First-principles data

1. rock-salt SrSe (Fm-3m), electrons: HSE06 with spin–orbit coupling Seebeck coefficient S at T = 900 K and doping concentration 1e+18 cm⁻³ -629 uV/K, Seebeck coefficient S at T = 900 K and doping concentration 1e+19 cm⁻³ -431 uV/K, Seebeck coefficient S at T = 900 K and doping concentration 1e+20 cm⁻³ -239 uV/K, Seebeck coefficient S at T = 900 K and doping concentration 1e+21 cm⁻³ -83 uV/K
2. LiMg2Tl (Fm-3m, No. 225), hole carriers: r2SCAN with spin–orbit coupling (remark: The undoped crystal's own electrons and holes change the coefficient by 10 μV/K or more up to 10²¹ per cm³ at 300 K, up to 10²¹ at 600 K and up to 10²¹ at 900 K, and the second set's often at heavier doping and lower temperature too. Those values, of which some even have their sign reversed, hang on the overlap, and on giving electrons and holes the same relaxation time. r2SCAN can close a real gap. HSE06 gives these bands no gap) Seebeck coefficient S at T = 900 K and doping concentration 1e+18 cm⁻³ -12 uV/K, Seebeck coefficient S at T = 900 K and doping concentration 1e+19 cm⁻³ -12 uV/K, Seebeck coefficient S at T = 900 K and doping concentration 1e+20 cm⁻³ -11 uV/K, Seebeck coefficient S at T = 900 K and doping concentration 1e+21 cm⁻³ 0 uV/K
3. PbZrO3 (R-3, No. 148), electrons as charge carriers: r2SCAN with spin–orbit coupling Seebeck coefficient S at T = 900 K and doping concentration 1e+18 cm⁻³ -783 uV/K, Seebeck coefficient S at T = 900 K and doping concentration 1e+19 cm⁻³ -585 uV/K, Seebeck coefficient S at T = 900 K and doping concentration 1e+20 cm⁻³ -386 uV/K, Seebeck coefficient S at T = 900 K and doping concentration 1e+21 cm⁻³ -187 uV/K
4. MgPdTeO6 (P-31c), electrons: r2SCAN with spin–orbit coupling Seebeck coefficient S at T = 900 K and doping concentration 1e+18 cm⁻³ -855 uV/K, Seebeck coefficient S at T = 900 K and doping concentration 1e+19 cm⁻³ -657 uV/K, Seebeck coefficient S at T = 900 K and doping concentration 1e+20 cm⁻³ -459 uV/K, Seebeck coefficient S at T = 900 K and doping concentration 1e+21 cm⁻³ -261 uV/K
5. 3R-MoS2 (R3m), holes: r2SCAN with spin–orbit coupling (remark: The undoped crystal's own electrons and holes change the coefficient by 10 μV/K or more up to 10¹⁸ per cm³ at 900 K, and the second set's often at heavier doping and lower temperature too. Those values hang on the gap, and on giving electrons and holes the same relaxation time. r2SCAN usually makes a gap too narrow. HSE06 gives these bands a gap of 1.41 eV) Seebeck coefficient S at T = 900 K and doping concentration 1e+18 cm⁻³ 438 uV/K, Seebeck coefficient S at T = 900 K and doping concentration 1e+19 cm⁻³ 400 uV/K, Seebeck coefficient S at T = 900 K and doping concentration 1e+20 cm⁻³ 213 uV/K, Seebeck coefficient S at T = 900 K and doping concentration 1e+21 cm⁻³ 77 uV/K
6. BiGaTeO6 (P312, No. 149), electrons as charge carriers: HSE06 with spin–orbit coupling Seebeck coefficient S at T = 900 K and doping concentration 1e+18 cm⁻³ -624 uV/K, Seebeck coefficient S at T = 900 K and doping concentration 1e+19 cm⁻³ -427 uV/K, Seebeck coefficient S at T = 900 K and doping concentration 1e+20 cm⁻³ -239 uV/K, Seebeck coefficient S at T = 900 K and doping concentration 1e+21 cm⁻³ -94 uV/K
7. W2MoSe4S2 (P3m1, No. 156), electrons as charge carriers: r2SCAN with spin–orbit coupling (remark: The undoped crystal's own electrons and holes change the coefficient by 10 μV/K or more up to 10¹⁸ per cm³ at 600 K and up to 10¹⁹ at 900 K, and the second set's often at heavier doping and lower temperature too. Those values hang on the gap, and on giving electrons and holes the same relaxation time. r2SCAN usually makes a gap too narrow. HSE06 gives these bands a gap of 0.84 eV) Seebeck coefficient S at T = 900 K and doping concentration 1e+18 cm⁻³ -234 uV/K, Seebeck coefficient S at T = 900 K and doping concentration 1e+19 cm⁻³ -354 uV/K, Seebeck coefficient S at T = 900 K and doping concentration 1e+20 cm⁻³ -182 uV/K, Seebeck coefficient S at T = 900 K and doping concentration 1e+21 cm⁻³ -86 uV/K
8. Ba2Cu3P4 (Ibam), electrons: r2SCAN with spin–orbit coupling (remark: The undoped crystal's own electrons and holes change the coefficient by 10 μV/K or more up to 10²¹ per cm³ at 300 K, up to 10²¹ at 600 K and up to 10²¹ at 900 K, and the second set's often at heavier doping and lower temperature too. Those values, of which some even have their sign reversed, hang on the overlap, and on giving electrons and holes the same relaxation time. r2SCAN can close a real gap. HSE06 gives these bands no gap) Seebeck coefficient S at T = 900 K and doping concentration 1e+18 cm⁻³ 1 uV/K, Seebeck coefficient S at T = 900 K and doping concentration 1e+19 cm⁻³ 1 uV/K, Seebeck coefficient S at T = 900 K and doping concentration 1e+20 cm⁻³ 2 uV/K, Seebeck coefficient S at T = 900 K and doping concentration 1e+21 cm⁻³ 14 uV/K
9. ScCuSi (P-62m, No. 189), electrons as charge carriers: HSE06 with spin–orbit coupling Seebeck coefficient S at T = 900 K and doping concentration 1e+18 cm⁻³ -14 uV/K, Seebeck coefficient S at T = 900 K and doping concentration 1e+19 cm⁻³ -14 uV/K, Seebeck coefficient S at T = 900 K and doping concentration 1e+20 cm⁻³ -15 uV/K, Seebeck coefficient S at T = 900 K and doping concentration 1e+21 cm⁻³ -12 uV/K
10. MgAl2Cl8 (C2/c, No. 15), electrons as charge carriers: r2SCAN with spin–orbit coupling Seebeck coefficient S at T = 900 K and doping concentration 1e+18 cm⁻³ -541 uV/K, Seebeck coefficient S at T = 900 K and doping concentration 1e+19 cm⁻³ -345 uV/K, Seebeck coefficient S at T = 900 K and doping concentration 1e+20 cm⁻³ -161 uV/K
11. LaP7 (P21/c), holes: r2SCAN with spin–orbit coupling (remark: The undoped crystal's own electrons and holes change the coefficient by 10 μV/K or more up to 10¹⁹ per cm³ at 900 K, and the second set's often at heavier doping and lower temperature too. Those values hang on the gap, and on giving electrons and holes the same relaxation time. r2SCAN usually makes a gap too narrow. HSE06 gives these bands a gap of 1.43 eV) Seebeck coefficient S at T = 900 K and doping concentration 1e+18 cm⁻³ 134 uV/K, Seebeck coefficient S at T = 900 K and doping concentration 1e+19 cm⁻³ 542 uV/K, Seebeck coefficient S at T = 900 K and doping concentration 1e+20 cm⁻³ 361 uV/K, Seebeck coefficient S at T = 900 K and doping concentration 1e+21 cm⁻³ 164 uV/K
12. V2Te2O9 (Fdd2), electrons: r2SCAN with spin–orbit coupling (remark: The electrons are so heavy that they may hop rather than move in bands, which the calculation assumes) Seebeck coefficient S at T = 900 K and doping concentration 1e+18 cm⁻³ -812 uV/K, Seebeck coefficient S at T = 900 K and doping concentration 1e+19 cm⁻³ -614 uV/K, Seebeck coefficient S at T = 900 K and doping concentration 1e+20 cm⁻³ -416 uV/K, Seebeck coefficient S at T = 900 K and doping concentration 1e+21 cm⁻³ -216 uV/K
13. Rb2LiPO4 (Cmc21), holes: r2SCAN with spin–orbit coupling (remark: The holes are so heavy that they may hop rather than move in bands, which the calculation assumes) Seebeck coefficient S at T = 900 K and doping concentration 1e+18 cm⁻³ 846 uV/K, Seebeck coefficient S at T = 900 K and doping concentration 1e+19 cm⁻³ 648 uV/K, Seebeck coefficient S at T = 900 K and doping concentration 1e+20 cm⁻³ 450 uV/K, Seebeck coefficient S at T = 900 K and doping concentration 1e+21 cm⁻³ 251 uV/K
14. LaV3O9 (C222_1, No. 20), electrons as charge carriers: HSE06 with spin–orbit coupling Seebeck coefficient S at T = 900 K and doping concentration 1e+18 cm⁻³ -784 uV/K, Seebeck coefficient S at T = 900 K and doping concentration 1e+19 cm⁻³ -586 uV/K, Seebeck coefficient S at T = 900 K and doping concentration 1e+20 cm⁻³ -388 uV/K, Seebeck coefficient S at T = 900 K and doping concentration 1e+21 cm⁻³ -192 uV/K
15. LiCdBO3 (P-6, No. 174), electrons as charge carriers: r2SCAN with spin–orbit coupling Seebeck coefficient S at T = 900 K and doping concentration 1e+18 cm⁻³ -546 uV/K, Seebeck coefficient S at T = 900 K and doping concentration 1e+19 cm⁻³ -349 uV/K, Seebeck coefficient S at T = 900 K and doping concentration 1e+20 cm⁻³ -166 uV/K
16. ZnSnSbAs (R3m, No. 160), electrons as charge carriers: r2SCAN with spin–orbit coupling (remark: The undoped crystal's own electrons and holes change the coefficient by 10 μV/K or more up to 10¹⁹ per cm³ at 300 K, up to 10¹⁹ at 600 K and up to 10²⁰ at 900 K, and the second set's often at heavier doping and lower temperature too. Those values hang on the overlap, and on giving electrons and holes the same relaxation time. r2SCAN can close a real gap. HSE06 gives these bands a gap of 0.24 eV) Seebeck coefficient S at T = 900 K and doping concentration 1e+18 cm⁻³ -63 uV/K, Seebeck coefficient S at T = 900 K and doping concentration 1e+19 cm⁻³ -83 uV/K, Seebeck coefficient S at T = 900 K and doping concentration 1e+20 cm⁻³ -142 uV/K, Seebeck coefficient S at T = 900 K and doping concentration 1e+21 cm⁻³ -66 uV/K